{"formula": "Ag₂BInS₄", "sg": "I-4", "case": "Sn(In) defect", "xc": "r2SCAN with HSE06 band edges", "remark": "further charges may be stable", "emission width at 300 K (hole capture at charge -1) [eV]": 0.48}
{"formula": "zinc beryllium sulfide (ZnBe₂S₃)", "sg": "Fdd2", "case": "F(S) defect, site 16b at 0.02 0.42 0.62", "xc": "r2SCAN with HSE06 band edges", "emission width at 300 K (hole capture at charge -1) [eV]": 0.49}
{"formula": "Ge₄Se₉", "sg": "Pca2₁", "case": "F(Se) defect, site 4a at 0.15 0.34 0.48", "xc": "HSE06", "emission width at 300 K (hole capture at charge -1) [eV]": 0.40}
{"formula": "zincblende SeZn", "sg": "F-43m", "case": "Ti(Zn) defect", "xc": "DD-RSH-CAM", "emission width at 300 K (hole capture at charge 0) [eV]": 0.33}
{"formula": "zinc zirconium niobium oxide (ZnZrNb₂O₈)", "sg": "P2", "case": "Nd(Zn) defect", "xc": "r2SCAN with HSE06 band edges", "remark": "further charges may be stable", "emission width at 300 K (hole capture at charge 0) [eV]": 0.63}
{"formula": "MgCdSe2", "sg": "R3m", "case": "Mg vacancy", "xc": "r2SCAN+rVV10 with HSE06 band edges", "emission width at 300 K (electron capture at charge -1) [eV]": 0.40}
{"formula": "KNaO₅SmTa", "sg": "P4/nmm", "case": "Vac(Na) defect", "xc": "r2SCAN with HSE06 band edges", "emission width at 300 K (electron capture at charge 0) [eV]": 0.82}
{"formula": "ordered Mg₀.₅Zn₀.₅O", "sg": "Pmc2₁", "case": "Li(Mg) defect", "xc": "HSE06", "remark": "further charges may be stable", "emission width at 300 K (electron capture at charge 0) [eV]": 0.60}
{"formula": "Ga₂SSi", "sg": "I-42d", "case": "Mg(Ga) defect", "xc": "r2SCAN with HSE06 band edges", "emission width at 300 K (electron capture at charge 0) [eV]": 0.28}
{"formula": "Ac₃IS₈Si₂", "sg": "C2/c", "case": "P(Si) defect", "xc": "r2SCAN+rVV10 with HSE06 band edges", "remark": "further charges may be stable", "emission width at 300 K (hole capture at charge -1) [eV]": 0.61}
{"formula": "strontium titanium oxide (SrTiO₃)", "sg": "Imma", "case": "Oᵢ defect", "xc": "r2SCAN with HSE06 band edges", "remark": "further charges may be stable; By its imaginary polar vibration the perfect crystal would distort at 0 K, and these numbers are for the undistorted form", "emission width at 300 K (hole capture at charge -2) [eV]": 0.64}
{"formula": "gudmundite (FeSSb)", "case": "N(S) defect", "xc": "r2SCAN with HSE06 band edges", "remark": "further charges may be stable", "emission width at 300 K (hole capture at charge -1) [eV]": 0.24}
{"formula": "Mo₂S₄Se₂W", "sg": "P3m1", "case": "Vac(S) defect, site 1b at 1/3 2/3 0.42", "xc": "r2SCAN+rVV10 with HSE06 band edges", "emission width at 300 K (hole capture at charge -1) [eV]": 0.16}
{"formula": "Ba2TiS4", "sg": "P21/m", "case": "interstitial S", "xc": "r2SCAN+rVV10 with HSE06 band edges", "emission width at 300 K (hole capture at charge -2) [eV]": 0.50}
{"formula": "barium selenide (BaSe₃)", "sg": "P-42₁m", "case": "Sb(Se) defect, site 2c at 0 0.5 0.17", "xc": "r2SCAN+rVV10 with HSE06 band edges", "emission width at 300 K (electron capture at charge 0) [eV]": 0.35}
{"formula": "tetragonal SrHfO3", "sg": "I4/mcm", "case": "Al on Hf's site", "xc": "r2SCAN with HSE06 band edges", "remark": "further charges may be stable; The perfect crystal gains by a distortion that a defect or a carrier set off in another calculation, so it is probably unstable at 0 K, and these numbers are for the undistorted form", "emission width at 300 K (electron capture at charge 0) [eV]": 0.68}